formula & space group & functional & result \\
\hline
La2TiP2N6 & R-3m & r2SCAN meta-GGA & nearest neighbours (P–N) 1.61 Å; nearest neighbours (Ti–N) 2.04 Å; nearest neighbours (La–N) 2.79 Å \\
CoP & Pnma & r2SCAN+rVV10 & magnetic moment 0.14 μB/atom \\
Ir1 Li2 O6 Tl2 & C2/m, #12 & r2SCAN meta-GGA & electrons per atom (filled shells, Tl 6s) 1.0; band centre from the Fermi level (filled shells, Tl 6s) -5.37 eV; electrons per atom (filled shells, Tl 6p) 0.7; band centre from the Fermi level (filled shells, Tl 6p) -4.46 eV; electrons per atom (filled shells, Ir 5d) 6.5; band centre from the Fermi level (filled shells, Ir 5d) -4.05 eV \\
LaErS3 & P21/m & r2SCAN meta-GGA & elastic constant (C46) -2.6 GPa \\